First-principles data

Bi₃Te₂Se [P3̄m1] by r2SCAN+rVV10 -> N_6s(EF) of Bi in states/(eV·Bi atom) 0.004, N_6p(EF) of Bi in states/(eV·Bi atom) 0.052, N_5s(EF) of Te in states/(eV·Te atom) 0.007, N_5p(EF) of Te in states/(eV·Te atom) 0.013, N_4p(EF) of Se in states/(eV·Se atom) 0.007
CaMg₉Au₃ [C2/m] by r2SCAN -> N_3d(EF) of Ca in states/(eV·Ca atom) 0.97, N_5d(EF) of Au in states/(eV·Au atom) 0.070
Sc₂MgTiN [P4/mmm] by r2SCAN -> N_3d(EF) of Sc in states/(eV·Sc atom) 0.66, N_3d(EF) of Ti in states/(eV·Ti atom) 1.34, N_2p(EF) of N in states/(eV·N atom) 0.034
LaFeNi [Imma] by r2SCAN -> N_5d(EF) of La in states/(eV·La atom) 0.63, N_4f(EF) of La in states/(eV·La atom) 0.11, N_3d(EF) of Ni in states/(eV·Ni atom) 0.44, N_3d(EF) of Fe in states/(eV·Fe atom) 0.77
Ca₁₁ZnSb₉ [Iba2] by r2SCAN+rVV10 -> N_3d(EF) of Ca in states/(eV·Ca atom) 0.086, N_3d(EF) of Zn in states/(eV·Zn atom) 0.012, N_5s(EF) of Sb in states/(eV·Sb atom) 0.011, N_5p(EF) of Sb in states/(eV·Sb atom) 0.34
Sc2ZrPt [Cmcm] by r2SCAN -> N_3d(EF) of Sc in states/(eV·Sc atom) 0.98, N_4d(EF) of Zr in states/(eV·Zr atom) 1.41, N_5d(EF) of Pt in states/(eV·Pt atom) 0.25
Sr2NiRh2 [Cmce] by r2SCAN -> N_4d(EF) of Sr in states/(eV·Sr atom) 0.13, N_3d(EF) of Ni in states/(eV·Ni atom) 0.61, N_4d(EF) of Rh in states/(eV·Rh atom) 0.67
La₂NSe [R3m] by r2SCAN -> N_5d(EF) of La in states/(eV·La atom) 0.39, N_4f(EF) of La in states/(eV·La atom) 0.050, N_2p(EF) of N in states/(eV·N atom) 0.047, N_4p(EF) of Se in states/(eV·Se atom) 0.027